{"compound": "ZnAuPd", "space_group": "Cm", "method": "r2SCAN meta-GGA", "nearest-neighbour bond length d(Pd–Zn) [angstrom]": 2.62, "nearest-neighbour bond length d(Au–Zn) [angstrom]": 2.69, "shortest Au–Au distance [angstrom]": 2.74}
{"compound": "Sn3AsSCl", "space_group": "P2_1/m", "method": "r2SCAN+rVV10", "mean atomic volume [Å3/atom]": 26.2}
{"compound": "Ag2CrO6P", "space_group": "C2/m", "method": "r2SCAN+U", "formation energy relative to the convex hull [meV/atom]": 61, "crystallographic density Dx [g/cm^3]": 5.37}
{"compound": "Na2PdN4O12", "space_group": "P2_1/c", "method": "r2SCAN meta-GGA", "E_form [eV per atom]": -0.68}
{"compound": "CaYSe2", "space_group": "P4/mmm", "method": "HSE06 hybrid DFT", "remark": "doubtful: it includes the strain energy of another functional's geometry", "E_form [eV per atom]": -2.07}
{"compound": "film of Fm-3m CeO2(111) on Fd-3m Si(111)", "method": "r2SCAN+rVV10 with HSE06 band edges", "valence band discontinuity ΔEv (positive if higher in CeO2) [eV]": -1.81, "conduction band discontinuity ΔEc (positive if higher in CeO2) [eV]": 0.555}
{"compound": "InS", "space_group": "P6_3/mmc", "method": "DFT-LDA", "electron effective mass [m_e]": 0.12, "observed": "InS (orthorhombic, Pnnm): electron mass = 0.4 m_e"}
{"compound": "ZrCs2F6", "space_group": "P-3m1", "method": "r2SCAN meta-GGA", "E_form [eV per atom]": -3.69}
{"compound": "Ge3C2", "space_group": "I-4m2", "method": "MS-B86bl", "electronic DOS in a window of about ±0.2 eV centered on the Fermi energy [states/eV per atom]": 0.262}
{"compound": "Rh2CaGe2", "space_group": "I4/mmm", "method": "r2SCAN meta-GGA", "E_form [eV per atom]": -0.87}
{"compound": "Zn6RuMg2", "space_group": "C2/m", "method": "r2SCAN meta-GGA", "nearest-neighbour bond length d(Ru–Zn) [angstrom]": 2.53, "shortest Zn–Zn distance [angstrom]": 2.54, "nearest-neighbour bond length d(Mg–Zn) [angstrom]": 2.90}
{"compound": "Rh2MgSr2", "space_group": "Immm", "method": "r2SCAN meta-GGA", "imaginary dielectric function ε2 (interband only) at 0.5 eV": 30, "imaginary dielectric function ε2 (interband only) at 0.75 eV": 15, "imaginary dielectric function ε2 (interband only) at 1 eV": 12, "imaginary dielectric function ε2 (interband only) at 1.25 eV": 15, "imaginary dielectric function ε2 (interband only) at 1.5 eV": 16, "imaginary dielectric function ε2 (interband only) at 2 eV": 14}
{"compound": "U2LiCs3Se6", "space_group": "C2/m", "method": "r2SCAN+rVV10", "calculated VBM-to-CBM gap of the insulating spin channel [eV]": 2.86}
{"compound": "Ti4LaCa3O12", "space_group": "Pm", "method": "HSE06 hybrid DFT", "calculated electronic band gap [eV]": 0.00}
{"compound": "SnCrGaO6", "space_group": "P4_2nm", "system": "tin-119 Mössbauer spectra", "method": "r2SCAN meta-GGA", "isomer shift (IS) at the Sn site relative to CaSnO3 or SnO2 [mm/s]": 0.14, "QS(Sn) [mm/s]": -0.52, "main component Vzz of the EFG tensor at Sn [×10²¹ V/m²]": 6.12, "Sn-site field-gradient asymmetry parameter": 0.35}
{"compound": "In2Si2O7 (110) surface", "space_group": "Fd-3m", "system": "top layer half a plane of InSi, then 2 O", "method": "r2SCAN meta-GGA", "offset of the empty surface band minimum below the bulk CBM [eV]": 0.78, "half the trace of the surface stress tensor (tensile positive) [N/m]": -2.2}
{"compound": "Sn3Pb2HgTe5Se", "space_group": "Cm", "method": "HLE17", "electronic DOS in a window of about ±0.4 eV centered on the Fermi energy [states/eV per atom]": 0.261}
{"compound": "Cr2P4O13", "space_group": "P2_1/c", "method": "r2SCAN+U", "hole effective mass along b [m_e]": 4.1, "effective mass of holes at 4° to the a-axis [m_e]": 27}
{"compound": "Sc6AsN2S3", "space_group": "C2/m", "method": "r2SCAN meta-GGA", "bulk modulus B [GPa]": 117}
{"compound": "NiHf2N", "space_group": "Cmcm", "method": "r2SCAN meta-GGA", "volume-normalised absorption cross-section of a small spherical particle in water over 400–700 nm [μm²/μm³]": 16, "volume-normalised absorption cross-section of a small spherical particle in water over 700–1350 nm [μm²/μm³]": 6.3}
{"compound": "In2Ag2TeS3", "space_group": "C2", "method": "r2SCAN+rVV10", "C11 [GPa]": 74.2, "C12 [GPa]": 48.4, "C13 [GPa]": 44.3, "C22 [GPa]": 61.9, "C23 [GPa]": 50.3, "C33 [GPa]": 75.3}
{"compound": "HfIn2MgO6", "space_group": "R3", "method": "r2SCAN meta-GGA", "vib. free energy (50 K) [meV/atom]": 63, "vib. free energy (100 K) [meV/atom]": 62, "vib. free energy (200 K) [meV/atom]": 53, "vib. free energy (298 K) [meV/atom]": 36, "vib. free energy (600 K) [meV/atom]": -51, "vib. free energy (1000 K) [meV/atom]": -223}
{"compound": "Ti2HfBa3O9", "space_group": "P-3m1", "method": "r2SCAN meta-GGA", "Ti quadrupolar coupling constant CQ (absolute value) [MHz]": 0.516, "frequency of the uppermost Ti NQR line [MHz]": 0.111}
{"compound": "In3Sc2La", "space_group": "P4/mmm", "method": "r2SCAN meta-GGA", "N(EF) [per eV per atom]": 0.61}
{"compound": "Sc7CoCl12", "space_group": "R-3", "method": "r2SCAN shifted to the HSE06 gap", "long-wavelength refractive index": 2.75, "high-frequency dielectric constant ε∞": 7.54, "n at 589 nm": 1.98, "long-wavelength Δn": 0.701, "birefringence (λ = 589 nm)": 0.116, "direct absorption onset at α = 1 μm⁻¹ [eV]": 0.68}
{"compound": "BeO", "space_group": "P4_2/mnm", "method": "DFT-LDA", "remark": "without LO-TO splitting", "highest optical phonon frequency at Γ [cm⁻¹]": 989, "observed": "BeO (bromellite, P63mc): highest zone-centre phonon = 1097 cm⁻¹ (Raman)"}
{"compound": "Al5NiTi", "space_group": "P4/mmm", "method": "r2SCAN meta-GGA", "number of 3d electrons per titanium atom in filled states": 3.1, "EF-referenced center of mass of the occupied Ti 3d partial DOS [eV]": -2.12, "number of 3d electrons per nickel atom in filled states": 8.9, "EF-referenced center of mass of the occupied Ni 3d partial DOS [eV]": -3.08, "number of 3p electrons per aluminum atom in filled states": 2.2, "EF-referenced center of mass of the occupied Al 3p partial DOS [eV]": -4.18}
{"compound": "pyrite-type NiS2", "space_group": "Pa-3", "method": "r2SCAN0", "elastic tensor component C33 [GPa]": 182, "elastic tensor component C44 [GPa]": 70.3, "elastic tensor component C66 [GPa]": 70.3}
{"compound": "GaCoCuO4", "space_group": "Imma", "method": "r2SCAN+U", "mean Cu on-site force constant [N/m]": 299, "mean Co on-site force constant [N/m]": 201, "mean Ga on-site force constant [N/m]": 271, "mean O on-site force constant [N/m]": 212}
{"compound": "chalcopyrite SnCdP2", "method": "DFT (PBEsol)", "mean atomic volume [Å3/atom]": 25.0}
{"compound": "In2ZnTeSe3", "space_group": "P1", "method": "r2SCAN+rVV10", "main component Vzz of the EFG tensor at Zn [×10²¹ V/m²]": 0.58, "Zn-site field-gradient asymmetry parameter": 0.67, "Zn quadrupolar coupling constant CQ (absolute value) [MHz]": 1.72, "frequency of the uppermost Zn NQR line [MHz]": 0.480, "main component Vzz of the EFG tensor at Te [×10²¹ V/m²]": -27.0, "Te-site field-gradient asymmetry parameter": 0.40}
{"compound": "polar orthorhombic ZrO2", "system": "point defect Si_Zr, optimal growth conditions for forming the defect", "method": "r2SCAN with HSE06 band edges", "remark": "further charges may be stable", "ΔEf(q = +3) with the Fermi energy at the VBM [eV]": -0.12, "ΔEf(q = 0) with the Fermi energy at the VBM [eV]": 2.84, "ΔEf(q = -1) with the Fermi energy at the VBM [eV]": 7.63, "ΔEf(q = -2) with the Fermi energy at the VBM [eV]": 12.56}